Pmmn Cu3Sn(021) on Fm-3m SrSe(100); r2SCAN+rVV10; minimum distance across the interface d_min 2.54 Å; dipole potential step across the interface 1.48 eV
P-31c Ti6O(10-10) on Pmc21 AlGaN2(010) [wurtzite (10-10)]; r2SCAN+rVV10; minimum distance across the interface d_min 1.92 Å; dipole potential step across the interface -0.72 eV
tetragonal HfO₂(001) on a cubic ZnGa₂O₄(100) substrate; r2SCAN+rVV10; minimum distance across the interface d_min 1.81 Å
Fm-3m Au(111) on P-43m Cu3TaS4(110); r2SCAN+rVV10; minimum distance across the interface d_min 2.52 Å; dipole potential step across the interface 0.708 eV
hexagonal Pd₂Si(112̄1) on a tetragonal CuAlTe₂(110) substrate; r2SCAN+rVV10; minimum distance across the interface d_min 2.36 Å; dipole potential step across the interface 0.46 eV
cubic Co(100) on a tetragonal TaP(001) substrate; r2SCAN+rVV10; minimum distance across the interface d_min 2.39 Å; Φ(Co) − Φ(TaP) -0.0863 eV
hexagonal Ti₃Al(0001) on a SiO₂(101) (I4̄2d) substrate; r2SCAN+rVV10; minimum distance across the interface d_min 1.97 Å
cubic Nb(110) on a hexagonal SrAgP(101̄0) substrate; r2SCAN+rVV10; minimum distance across the interface d_min 2.43 Å; dipole potential step across the interface 1.04 eV
monoclinic TaSb₂(201̄) on a rhombohedral Ga₂O₃(011̄2) substrate; r2SCAN+rVV10; minimum distance across the interface d_min 2.06 Å; dipole potential step across the interface 0.26 eV
cubic C(110) on a cubic ScNiBi(110) substrate; r2SCAN+rVV10; minimum distance across the interface d_min 2.09 Å
hexagonal Cr₂AlC(0001) on a hexagonal CdS(0001)A substrate; r2SCAN+rVV10; minimum distance across the interface d_min 2.25 Å; dipole potential step across the interface 0.46 eV
cubic Sc₄C₃(100) on a monoclinic TaON(100) substrate; r2SCAN+rVV10; minimum distance across the interface d_min 1.96 Å
rhombohedral PtCoO₂(0001) on a rhombohedral InGaZnO₄(112̄0) substrate; r2SCAN+rVV10; minimum distance across the interface d_min 2.03 Å; dipole potential step across the interface 0.57 eV
Fm-3m Ag(111) on I-42d ZnSnSb2(110), fit 3; r2SCAN+rVV10; minimum distance across the interface d_min 2.62 Å; dipole potential step across the interface 0.102 eV
rhombohedral Bi₄Se₃(0001) on a tetragonal MgF₂(100) substrate; r2SCAN+rVV10; minimum distance across the interface d_min 3.14 Å; dipole potential step across the interface -0.28 eV
Fm-3m Co(111) on Fm-3m CaF2(111); r2SCAN+rVV10; minimum distance across the interface d_min 2.34 Å; dipole potential step across the interface 1.12 eV
cubic HfN(100) on a tetragonal CuBS₂(101) substrate; r2SCAN+rVV10; minimum distance across the interface d_min 2.00 Å; dipole potential step across the interface -1.94 eV
cubic LiGa(111) on a tetragonal Cu₂ZnGeS₄(001) substrate; r2SCAN+rVV10; minimum distance across the interface d_min 2.33 Å; dipole potential step across the interface -1.05 eV
cubic YP(100) on a cubic ZnTe(100) substrate; r2SCAN+rVV10; minimum distance across the interface d_min 2.33 Å; dipole potential step across the interface -0.852 eV
tetragonal Mo₅Si₃(101) on a tetragonal Sr₃SiO₅(110) substrate; r2SCAN+rVV10; minimum distance across the interface d_min 1.96 Å; dipole potential step across the interface 2.69 eV
tetragonal TiAl₃(001) on a hexagonal PbI₂(0001) [4H polytype] substrate; r2SCAN+rVV10; minimum distance across the interface d_min 2.86 Å
orthorhombic CoGe₂(110) on a tetragonal InGaP₂(100) [zincblende (110)] substrate; r2SCAN+rVV10; minimum distance across the interface d_min 2.18 Å
cubic HoRh(110) on a cubic RbCl(110) substrate, lattice match 4; r2SCAN+rVV10; minimum distance across the interface d_min 2.78 Å; dipole potential step across the interface 2.14 eV
cubic NdSb(100) on a cubic KCl(100) substrate; r2SCAN+rVV10; minimum distance across the interface d_min 3.14 Å; dipole potential step across the interface 2.00 eV
Fm-3m CaS(100) on P41212 SiO2(001); r2SCAN+rVV10; minimum distance across the interface d_min 2.11 Å
rhombohedral Ti₈C₅(011̄5) on a hexagonal AlN(101̄0) substrate; r2SCAN+rVV10; minimum distance across the interface d_min 1.95 Å
cubic SrTl(110) on a rhombohedral Ga₇Te₁₀(011̄2) substrate; r2SCAN+rVV10; minimum distance across the interface d_min 2.79 Å; dipole potential step across the interface -1.57 eV
cubic Fe(110) on a monoclinic La₂SiO₅(100) substrate; r2SCAN+rVV10; minimum distance across the interface d_min 2.01 Å; dipole potential step across the interface 3.05 eV
cubic YPt₃(100) on a rhombohedral KNO₃(112̄0) substrate; r2SCAN+rVV10; minimum distance across the interface d_min 2.35 Å; dipole potential step across the interface 0.77 eV
Fm-3m Rh2P(110) on F-43m YNiSb(110); r2SCAN+rVV10; minimum distance across the interface d_min 2.28 Å; dipole potential step across the interface 1.33 eV
orthorhombic CaAg(111) on a cubic InAs(110) substrate; r2SCAN+rVV10; minimum distance across the interface d_min 2.71 Å; dipole potential step across the interface -1.18 eV